DFT results

[GGA-PBEsol] CoFe3Pt2 (P2/m), (010) biaxial strain, ε = -2.4%: magnetization M = 1.8 μ_B/atom
[HSE] HfTe4V2 (C2/m) (remark: not the ground state): magnetization M = 0.8 μ_B/atom